Computed values

formula & symmetry & case & theory & remark & result \\
\hline
hexagonal MoS$_{2}$(0001)/TlAsS$_{2}$(001) heterojunction & - & - & r²SCAN+rVV10 with HSE06 band edges & - & valence offset (film less substrate) -0.23 eV; conduction offset (film less substrate) -0.94 eV \\
ZnGa$_{2}$O$_{4}$ & #63 & - & HSE06 & - & theoretical band gap 3.72 eV \\
LiCu$_{2}$BP$_{2}$O$_{8}$(OH)$_{2}$ & #19 & - & r2SCAN & - & electron density of states mass 19 m_e; effective density of conduction states at 300 K 2.1e+21 per cm³; distance to the next conduction band of its spin 0.00 eV; hole mass 34 m_e; hole density of states mass 15 m_e; effective density of valence states at 300 K 1.5e+21 per cm³ \\
Au3AsS4 & Pmn21 & - & r2SCAN & doubtful: the gap is so narrow that the bands may be inverted & electron effective mass 1.18 electron masses \\
ordered AlAs$_{0.5}$Sb$_{0.5}$ & #156 & - & LDA & - & bulk modulus 64 GPa \\
MgHg$_{3}$RhNi & #12 & 4 GPa & r2SCAN & - & lowest optical phonon at the zone centre (negative if imaginary) 21.90 cm⁻¹ \\
Ba3TiNb2O9 & P-3m1 & - & r²SCAN+U & - & states at the Fermi level 0.22 per eV per atom \\
ZrSe$_{2}$S$_{6}$ & #12 & - & r²SCAN+SOC & - & electron effective mass 0.25 electron masses \\
SrMgAu & #129 & - & r2SCAN & - & field gradient Vzz (Sr) 1.46 ×10²¹ V/m²; field gradient's asymmetry (Sr) 0.00; quadrupole coupling size (Sr) 10.7 MHz; highest NQR line (Sr) 1.79 MHz; field gradient Vzz (Mg) 0.16 ×10²¹ V/m²; field gradient's asymmetry (Mg) 0.00 \\
TaOIBrCl & #12 & - & r²SCAN+rVV10 & - & formation energy -1.66 eV per atom \\
NaCuCoO$_{4}$ & #10 & - & r²SCAN+U & - & interband ε2 (0.5 eV) 4.2; interband ε2 (0.75 eV) 3.8; interband ε2 (1 eV) 5.0; interband ε2 (1.25 eV) 6.4; interband ε2 (1.5 eV) 7.0; interband ε2 (2 eV) 9.2 \\
BaPt$_{2}$Sb$_{2}$ & #12 & - & r²SCAN+rVV10 & - & permittivity at 633 nm (ε1) 0.97; permittivity at 633 nm (ε2) 14 \\
HfZr$_{2}$Se$_{6}$ & #164 & (0001) surface plane & r2SCAN & - & surface ionization energy 5.98 eV \\
Pd5Cu2Au5 & C2/m & - & r2SCAN & - & mean Bader charge (Pd) 0.00 e; mean Bader charge (Cu) 0.40 e; mean Bader charge (Au) -0.16 e \\
CaFeO2 & P-421m & - & r²SCAN, for one domain at 0 K & - & size of the longitudinal piezoelectric coefficient d along c 0.0 pC/N \\
BiSBr & #11 & 2D form, 2-layer-thick film & HISS & - & surface electron affinity 4.83 eV \\